Task: estimate the r²SCAN result for Tl2ZnGeS4 (I-42m).
Answer: formation energy -0.61 eV/atom

Task: estimate the r2SCAN+U result for the copper magnesium manganese oxide CuMgMn3O8 (C2/m).
Answer: formation energy -1.84 eV/atom

Q: What does r²SCAN give for intermetallic Rh5Sn3 (Pbam)?
A: The formation energy is -0.40 eV/atom.

Task: estimate the r²SCAN result for the calcium gold nitride Ca2AuN (R-3m).
Answer: formation energy -0.90 eV/atom